Calculated properties

formula; space group; case; theory; remark; result
orthorhombic YFeO3; Pnma, orthorhombic; -; HSE06 hybrid DFT; -; magnetization M 0.00 μB per atom
Bi2PdAuO6; P21/c; -; r2SCAN meta-GGA; -; "G-modulus 16.9 GPa; Young's modulus 47.7 GPa; Poisson ratio (ν) 0.41; ρ_calc 9.47 g/cm³; inverse volume compressibility 81.2 GPa; elastic anisotropy index Aᵁ 11"
Mg3RuRh2Sn3; P-62m, hexagonal; neutral missing Mg atom, supercell size: 27 atoms; r2SCAN meta-GGA; -; density of electronic states g(E) within roughly 0.4 eV on either side of the Fermi level 0.490 states/eV per atom
PbSi4C; Imm2, orthorhombic; -3.6% strain along [010], no Poisson relaxation; HISS; -; calculated electronic band gap 0.00 eV
(010) Y2Hf4Ga3N3 surface; Cmcm, orthorhombic; -; r2SCAN meta-GGA; -; WF 3.76 eV
ScAuZn4; P6/mmm, hexagonal; -; r2SCAN meta-GGA; -; "ħω_p (intraband, unscreened) 4.98 eV; minimum Drude plasma frequency over polarization directions 4.61 eV; lowest plasmon frequency 11.86 eV; −ε1/ε2 at 633 nm 0.43; solar absorptance at zero transmittance 35 %; fraction of daylight transmitted by a 10-nm-thick film 29 %"
Ti8MnPd3In4; P4/mmm; (001) surface; r2SCAN meta-GGA; -; surface formation energy 1.34 J m⁻²
Ba3As14; P21/c, monoclinic; self-trapped hole (STH); r2SCAN+rVV10; no self-trapped carrier was found; self-trapping energy 0.00 eV
Co2SbTe2; P63/mmc; -; r2SCAN+rVV10; -; "Co 3d partial density of states at the Fermi level per eV per Co atom 0.73; Sb 5s partial density of states at the Fermi level per eV per Sb atom 0.018; Sb 5p partial density of states at the Fermi level per eV per Sb atom 0.20; Te 5s partial density of states at the Fermi level per eV per Te atom 0.022; Te 5p partial density of states at the Fermi level per eV per Te atom 0.34"
Ca3Fe2N4; Imm2, orthorhombic; -; HSE06 hybrid DFT; -; "ion-clamped dielectric constant 5.75; refractive index n 2.40; birefringence 0.641; R (below Eg) 0.169; αe 21.4 Å³ per formula unit"
trigonal SrZn2As2(10-11) on wurtz-stannite Cu2HgSiSe4(010); -; -; r2SCAN+rVV10 with HSE06 band edges; -; "valence-band offset (SrZn2As2 minus Cu2HgSiSe4) 1.33 eV; conduction-band offset (SrZn2As2 minus Cu2HgSiSe4) 1.38 eV"
PdSnSe3; C2/m, monoclinic; temperature: 600 K; r2SCAN+rVV10; -; "ω at 50% κph accumulation (100 nm grains) 54 cm^-1; ω at 90% κph accumulation (100 nm grains) 103 cm^-1"
La5Zn2In5; C2/m, monoclinic; -; r2SCAN meta-GGA; -; "ħω_p (intraband, unscreened) 2.15 eV; minimum Drude plasma frequency over polarization directions 1.63 eV; lowest plasmon frequency 11.74 eV; −ε1/ε2 at 633 nm 0.10; solar absorptance at zero transmittance 41 %; fraction of daylight transmitted by a 10-nm-thick film 20 %"
Sr2Pt6AlB; R-3m, rhombohedral; -; r2SCAN meta-GGA; -; density of states at the Fermi level with spin-orbit coupling 0.35 per eV per atom
PdF4; Fdd2, orthorhombic; -; r2SCAN meta-GGA; -; "average QTAIM charge of Pd 1.90 e; average QTAIM charge of F -0.47 e"
C18H24CuN6O10; P-1, triclinic; -; HSE06 hybrid DFT; -; calculated minimum direct energy gap 3.77 eV
SrCaGe3; Cmcm; -; r2SCAN meta-GGA; -; mean atomic volume 25.5 Å3/atom
4H-SnSe2; P63mc, hexagonal; temperature: 600 K; r2SCAN+rVV10; -; "lattice contribution to the thermal conductivity along a within one grain of size 100 nm 3.8 W m⁻¹ K⁻¹; phonon thermal conductivity in the b direction inside one 100 nm grain 3.8 W m⁻¹ K⁻¹; single-grain lattice thermal conductivity κl (c axis, 100 nm grain) 0.42 W m⁻¹ K⁻¹"
La4NSeS2; P2/m, monoclinic; -; r2SCAN meta-GGA; -; "average QTAIM charge of La 1.59 e; average QTAIM charge of N -1.89 e; average QTAIM charge of Se -1.44 e; average QTAIM charge of S -1.52 e"
HgGa4As4Se; R3m, rhombohedral; electrons in the conduction band; r2SCAN + SOC; The undoped crystal's own electrons and holes change the coefficient by 10 μV/K or more up to 10¹⁸ per cm³ at 900 K, and the second set's often at heavier doping and lower temperature too. Those values hang on the gap, and on giving electrons and holes the same relaxation time. r2SCAN usually makes a gap too narrow. HSE06 gives these bands a gap of 0.90 eV; "600 K Seebeck coefficient when doped to 1e+18 carriers per cubic centimeter -207 uV/K; 600 K Seebeck coefficient when doped to 1e+19 carriers per cubic centimeter -79 uV/K"
Mg2Zn4S3Se3; Cm, monoclinic; neutral missing S atom (site 1 of 3), supercell size: 24 atoms; DFT (PBEsol); -; "mean outward relaxation of the nearest neighbours around the defect -0.130 Å; largest displacement of a host atom 0.629 Å"
In7GaP8; F-43m; P on In's site, site 4a at 0 0 0; r2SCAN+rVV10 with HSE06 band edges; further charges may be stable; PL FWHM (300 K, hole capture, initial charge +1) 0.26 eV
Rb2KMoF6; Fm-3m; -; HSE06 hybrid DFT; -; calculated minimum direct energy gap 3.95 eV
Ta3NbC; C2/m, monoclinic; -; r2SCAN meta-GGA; -; "photon-energy span of the hyperbolic band 0.00 eV; metric chroma (C*) 2; CIELAB L* 78.5; red–green coordinate a* 1; CIE 1976 colour parameter b* 2; minimum ħω_p over polarizations 3.19 eV"
MgZr2Ta; Cmmm, orthorhombic; -; r2SCAN meta-GGA; -; "Zr–Ta nearest-neighbor distance 2.93 Å; nearest-neighbour Mg–Mg distance 3.00 Å"
Ca2WO5; C2, monoclinic; temperature: 600 K; r2SCAN meta-GGA; -; "ω at 50% κph accumulation (100 nm grains) 67 cm^-1; ω at 90% κph accumulation (100 nm grains) 453 cm^-1"
TiCo4Pt; F-43m; -; r2SCAN meta-GGA; -; "principal component of the electric field gradient at the titanium site 0.00 ×10²¹ V/m²; principal component of the electric field gradient at the cobalt site -5.43 ×10²¹ V/m²; Co quadrupolar asymmetry parameter ηQ 0.00; Co quadrupolar coupling magnitude 55.2 MHz; position of the highest-frequency peak in the cobalt NQR spectrum 11.8 MHz; principal component of the electric field gradient at the platinum site 0.00 ×10²¹ V/m²"
Mg9Si5; R-3, rhombohedral; -; r2SCAN meta-GGA; -; "me* in the ab plane 0.34 mₑ; electron effective mass along [001] 0.26 mₑ"
Cs2AgSbCl6 double perovskite; -; hole transport; HSE06 + SOC; -; "maximum S²σ/τ at 300 K 14 ×10¹⁰ W/(m K² s); maximum S²σ/τ at 600 K 36 ×10¹⁰ W/(m K² s); maximum S²σ/τ at 900 K 52 ×10¹⁰ W/(m K² s)"
Ba5Bi2OSe; P4/mmm; -; DFT (PBEsol); -; median of the energy distribution of optical transitions 2.921 eV
Fe14ZnGe; Cmmm, orthorhombic; -; r2SCAN meta-GGA; -; "Ge quadrupolar coupling magnitude 8.59 MHz; position of the highest-frequency peak in the germanium NQR spectrum 1.38 MHz"
Fe3Zn; R-3m, rhombohedral; -; DFT-LDA; -; magnetization M 0.00 μB per atom